DFT results

Crystal; Space group; System; Method; Percentage of magnetic-ion-derived states at the poorer edge of the DMFT gap Eg, reported as 0 if Eg is zero or set by a wide band [%]
NiPdH2; P4/mmm, tetragonal; double counting: fixed, kelvin: 600; PBEsol+DMFT at 600 K with a fixed double counting; 0.0
Ti3V2Sn3; P6_3/mcm, hexagonal; double counting: fixed, kelvin: 600; PBEsol+DMFT at 600 K with a fixed double counting; 0.0
Mn3InB; Pm-3m, cubic; double counting: fixed, kelvin: 600; PBEsol+DMFT at 600 K with a fixed double counting; 0.0
Li2Fe3Ni9P7; P-6, hexagonal; double counting: fixed, kelvin: 600; PBEsol+DMFT at 600 K with a fixed double counting; 0.0